DFT results

* monoclinic HgBaGe2Se6 [C2]: DFT-PBE cell volume (20 atoms) 624.2 Å³, volume per atom 31.21 Å³
* trigonal PbSi5C6 [P31m]: DFT-PBEsol cell volume (Z = 1) 136.5 Å³, volume per atom 11.37 Å³
* cubic CdNi4Hf [F-43m]: DFT-HSE06 cell volume (24 atoms) 316.8 Å³, volume per atom 13.20 Å³
* rhombohedral ZnMgTe2 [R-3m]: PET-OMAD-S (machine-learned potential) cell volume (hexagonal axes) 291.5 Å³, number of formula units Z 3